Computed values

GGA-PBEsol predicts that GaVC2 (Cm) has a cell volume V of 472.9 Å³ and a number of formula units Z of 10.
SevenNet-0 (machine-learned potential) gives CoPt2Ni (C2/m) a conventional cell volume of 107.8 Å³ and a number of formula units Z of 2.
MACE-MPA-0 (machine-learned potential) predicts that TiCuAu8 (C2/m) has a cell volume V of 346.0 Å³, a number of atoms in the cell of 20 and a volume per atom of 17.30 Å³.
r²SCAN gives Cu5Au6Ga (P2/m) a unit cell volume (12 atoms) of 177.7 Å³ and a volume per atom of 14.81 Å³.
MACE-MPA-0 (machine-learned potential) predicts that Sc2Se (P-3m1) has a unit cell volume (Z = 1) of 68.64 Å³ and a volume per atom of 22.88 Å³.
rev-vdW-DF2 predicts that LiSn2SbBr8 (P4mm) has a unit-cell volume (12 atoms) of 472.8 Å³.
r²SCAN predicts that BaSiF6 (R-3) has a unit cell volume (hexagonal axes, Z = 3) of 323.4 Å³.
GGA-PBEsol predicts that Al2CO (P-4m2) has a unit cell volume of 44.51 Å³ and a number of atoms in the cell of 4.
PET-OMAD-S (machine-learned potential) gives Rb2ZnGeSe4 (P4/nbm) a unit cell volume of 435.9 Å³ and a number of atoms in the cell of 16.
HSE gives NaTl7S8O24F8 (Cm) a unit cell volume (96 atoms) of 1663 Å³.
SevenNet-l3i5 (machine-learned potential) predicts that WRu3 (P63/mmc) has a cell volume V of 115.6 Å³, a number of formula units Z of 2 and a volume per atom of 14.45 Å³.
r2SCAN+rVV10 gives Sn3WO6 (C2/c) a unit cell volume of 1299 Å³ and a number of formula units Z of 8.